{"formula": "Hf4Mo3Pt", "sg": "Im-3m", "xc": "GGA-PBE", "volume of the unit cell [Å³]": 291.4, "number of formula units Z": 2}
{"formula": "Rb5NaH6", "sg": "P-62m", "xc": "r²SCAN", "volume of the unit cell (12 atoms) [Å³]": 292.0}